Calculated properties

| compound | symmetry | method | resistivity times mean free path along worst axis [×10⁻¹⁶ Ω m²] |
|---|---|---|---|
| RuIr2Ga3 intermetallic | Cmmm | r²SCAN | 17.1 |